First-principles data

At the PBE+D3(BJ) level, tetragonal Ca2PbSnF8 (calcium lead tin fluoride) (P4mm, no. 99) shows a unit cell volume (Z = 1) of 185.2 Å³. At the r2SCAN+rVV10 level, rhombohedral ErRbSSe (R3m, no. 160) shows a unit cell volume (hexagonal axes) of 334.0 Å³, a number of formula units Z of 3 and a volume per atom of 27.83 Å³. At the BEEF-vdW level, orthorhombic YMoN3 (yttrium molybdenum nitride) (Ama2, no. 40) shows a unit cell volume of 297.5 Å³, a number of formula units Z of 4 and a volume per atom of 14.88 Å³. At the DFT-PBEsol level, orthorhombic silver(III) oxide (Fdd2, no. 43) shows a unit cell volume (Z = 8) of 493.1 Å³. According to DFT-PBEsol, cubic antiperovskite AgCu3N has a unit cell volume (5 atoms) of 58.72 Å³. At the SevenNet-l3i5 (machine-learned potential) level, rhombohedral MnInF6 (manganese indium fluoride) (R-3m, no. 166) shows a unit cell volume (hexagonal axes, 24 atoms) of 290.9 Å³. According to DFT-PBE, α-cadmium sulfate has a unit cell volume (Z = 2) of 156.2 Å³. According to DFT-r2SCAN, monoclinic Pd2ZnSi (palladium zinc silicide) (P2_1/m, no. 11) has a unit cell volume of 119.1 Å³ and a number of atoms in the cell of 8. According to r2SCANh, Sr2SnSiO6 (Fm-3m) has a unit cell volume of 452.0 Å³, a number of atoms in the cell of 40 and a volume per atom of 11.30 Å³. At the DFT-r2SCAN level, tetragonal Li2GaAlTe4 (lithium gallium aluminum telluride) (I-4, no. 82) shows a unit cell volume of 481.8 Å³, a number of atoms in the cell of 16 and a volume per atom of 30.11 Å³. According to PET-MAD-S 1.6+D3(BJ) (machine-learned potential), Zn2In2S2Se3 (P-3m1) has a unit cell volume (9 atoms) of 208.1 Å³. According to EAM (force field), orthorhombic TaPt intermetallic (Pmma, no. 51) has a unit cell volume (4 atoms) of 66.78 Å³.